Simulation summary

Pb3 Se2 Sn1 Te2 (space group P4/mmm, tetragonal), -1.5% uniaxial strain parallel to [110] | GFN1-xTB (tight binding) | energy relative to the unstrained cell 6.271 meV/atom | uniaxial stress, positive in tension -4.934 GPa
Ca1 F6 Sr1 V1 (space group P-31c, trigonal) | r2SCAN+U | mean on site force constant (Sr) 124 N/m | mean on site force constant (Ca) 169 N/m | mean on site force constant (V) 258 N/m | mean on site force constant (F) 91 N/m
RuIr3O8 (space group Immm), dilute Ga solute | r2SCAN meta-GGA (remark: it replaces Ru; with a chemical potential of -1.47 eV for the replaced atom) | heat of solution from its element -3.31 eV
F3 O1 V1 (space group P2<sub>1</sub>/c, monoclinic) | r2SCAN+rVV10 shifted to the HSE06 gap | refractive index at 589 nm (along c) 1.83 | refractive index at 589 nm (along b) 2.05 | refractive index at 589 nm (perpendicular to the bc plane) 2.10
B2 Pt6 Sr1 (space group P6/mmm, hexagonal) | HSE06 hybrid DFT (remark: doubtful: it includes the strain energy of another functional's geometry) | formation energy -0.67 eV/atom
In4 Ni2 Y5 (space group Pbam, orthorhombic) | r2SCAN meta-GGA | shear modulus 39.4 GPa | Young's modulus 99.9 GPa | Poisson ratio 0.27 | density 6.60 g/cm³ | hydrostatic bulk modulus 71.0 GPa | universal anisotropy index 0.40
C1 Hf4 N3 (space group Pmmm, orthorhombic) | r2SCAN meta-GGA | electron-phonon coupling constant λ 0.654 | electrons' mean free path at 300 K 6.394 nm
I6 Li2 Sc1 Tl1 (space group R3, rhombohedral) | r2SCAN+rVV10 | field gradient Vzz (Tl) 3.06 ×10²¹ V/m² | field gradient's asymmetry (Tl) 0.00 | field gradient Vzz (Sc) 0.064 ×10²¹ V/m² | field gradient's asymmetry (Sc) 0.00 | quadrupole coupling size (Sc) 0.341 MHz | highest NQR line (Sc) 0.073 MHz
F1 La1 O3 Si1 (space group P-62c, hexagonal), conduction electrons | r2SCAN with spin–orbit coupling (remark: The electrons are so heavy that they may hop rather than move in bands, which the calculation assumes) | Seebeck coefficient at 300 K (doping 1e+18 per cm³) -848 μV/K | Seebeck coefficient at 300 K (doping 1e+19 per cm³) -650 μV/K | Seebeck coefficient at 300 K (doping 1e+20 per cm³) -452 μV/K | Seebeck coefficient at 300 K (doping 1e+21 per cm³) -253 μV/K
Ca1 Pd3 Sn1 (space group Cmcm, orthorhombic) | r2SCAN meta-GGA | unscreened plasma energy of free electrons 4.01 eV | least unscreened plasma energy over polarisations 3.36 eV | lowest plasmon 10.27 eV | plasmonic quality −ε1/ε2 at 633 nm 0.44 | sunlight absorbed by an opaque piece 38 % | daylight through a 10 nm film 34 %
Cu1 Ni1 Rh1 Ta1 (space group I-4m2, tetragonal), (100) surface plane, slab thickness = 3.8 Å | WC (remark: doubtful) | work function 4.63 eV
YCuZnAs2 (space group P3m1) | r2SCAN meta-GGA | static dielectric constant 26.9
Cd5SeS4 (space group R3m), F on Se's site | DD-RSH-CAM (remark: further charges may be stable) | transition level above valence band (+1/-1) 2.17 eV | transition level below conduction band (+1/-1) 0.05 eV
CuGa<sub>2</sub>/GaN(000-1) Schottky junction | r2SCAN meta-GGA | interface energy 0.91 J/m²
InW3O9 (space group P6mm) | r2SCAN meta-GGA | net magnetic moment 0.00 μB/atom
melt-quenched amorphous O<sub>0.6667</sub>Si<sub>0.3333</sub>, arsenic dopant on a silicon site (As<sub>Si</sub>), site average | HSE06 hybrid DFT (remark: this method failed its lab check; a learned potential made the glass; HSE06 spreads holes too much in silica) | transition level above valence band (+1/0) 3.87 eV | transition level below conduction band (+1/0) 3.63 eV | transition level above valence band (0/-1) 3.91 eV | transition level below conduction band (0/-1) 3.59 eV | transition level above valence band (+1/-1) 3.89 eV | transition level below conduction band (+1/-1) 3.61 eV
Ca2SnO2S2 (space group C2/m), electrons | r2SCAN with spin–orbit coupling | Seebeck coefficient at 900 K (doping 1e+18 per cm³) -745 μV/K | Seebeck coefficient at 900 K (doping 1e+19 per cm³) -547 μV/K | Seebeck coefficient at 900 K (doping 1e+20 per cm³) -349 μV/K | Seebeck coefficient at 900 K (doping 1e+21 per cm³) -154 μV/K
ThCr2Si2-type BaRh<sub>2</sub>As<sub>2</sub> (space group I4/mmm, tetragonal), +1% uniaxial strain parallel to [001] | DFT-LDA | calculated band gap 0.00 eV
Ac1 Ce1 O2 Sb1 (space group I4mm, tetragonal) | r2SCAN meta-GGA | field gradient Vzz (Ac) 0.70 ×10²¹ V/m² | field gradient's asymmetry (Ac) 0.75 | field gradient Vzz (Sb) -21.2 ×10²¹ V/m² | field gradient's asymmetry (Sb) 0.22 | quadrupole coupling size (Sb) 279 MHz | highest NQR line (Sb) 82.8 MHz
SrAu3Al2 (space group Pnma), neutral Au vacancy, site 4c at 0.28 0.25 0.85, Au-rich | r2SCAN meta-GGA | formation energy 1.39 eV
Au4 Mg5 Zn4 (space group I4/m, tetragonal) | r2SCAN meta-GGA | unscreened plasma energy of free electrons 5.71 eV | least unscreened plasma energy over polarisations 5.16 eV | lowest plasmon 9.14 eV | plasmonic quality −ε1/ε2 at 633 nm 1.2 | sunlight absorbed by an opaque piece 19 % | daylight through a 10 nm film 20 %
Ga4 Ir3 Rh1 Y2 (space group P-4m2, tetragonal) | r2SCAN meta-GGA | volume 17.9 Å³/atom
Cu3 Mn1 P12 Si8 (space group P1, triclinic) | r2SCAN meta-GGA | bulk modulus 99 GPa
C8H9N3O2S2 (space group P-1) | r2SCAN+rVV10 | bulk modulus 15 GPa
C2 N1 Ti3 (space group I4/mmm, tetragonal) | SevenNet-l3i5 (machine-learned potential) | lowest optical phonon at the zone centre (negative if imaginary) 198.6 cm⁻¹
zinc blende GaP, oxygen dopant on a phosphorus site (O<sub>P</sub>) | DD-RSH-CAM | transition level above valence band (+1/0) 1.33 eV | transition level below conduction band (+1/0) 0.99 eV | transition level above valence band (0/-1) 1.75 eV | transition level below conduction band (0/-1) 0.57 eV; vs observed: GaP (F-43m): defect level above the valence band 1.452 eV (for O, deep donor, O0/O+ transition, P site), defect level below the conduction band 0.897 eV (for O, donor)
Au4 Cu15 Pt1 (space group P4/mmm, tetragonal) | r2SCAN meta-GGA | interband ε2 (0.5 eV) 179 | interband ε2 (0.75 eV) 59 | interband ε2 (1 eV) 23 | interband ε2 (1.25 eV) 14 | interband ε2 (1.5 eV) 9.7 | interband ε2 (2 eV) 10
Ag1 F5 Na4 (space group Immm, orthorhombic), sulfur dopant on a fluorine site (S<sub>F</sub>), Wyck. 2d, x/a = 0.5, y/b = 0, z/c = 0.5 | r2SCAN with HSE06 band edges (remark: further charges may be stable) | emission width at 300 K (electron capture at charge 0) 0.59 eV
Cl3 W1 (space group P1, triclinic) | r2SCAN+U+rVV10 shifted to the HSE06 gap | calculated onset above band gap 0.19 eV | onset of direct absorption at 10 per μm 2.03 eV | direct absorption at 589 nm 15 per μm | efficiency of an ideal solar cell 0.5 μm thick by direct absorption 24.9 %
half-Heusler NiZnSb, (110) surface plane, NiZnSb termination above NiZnSb | r2SCAN meta-GGA | tensile surface stress averaged over directions 0.9 N/m
Al1 In4 P4 Sb1 (space group Imm2, orthorhombic), -0.75% uniaxial strain parallel to [010] | GGA-PBEsol | lowest optical phonon at the zone centre (negative if imaginary) 34.02 cm⁻¹
Fe3 V1 (space group Pm-3n, cubic) | HSE06 hybrid DFT (remark: doubtful) | net magnetic moment 1.37 μB/atom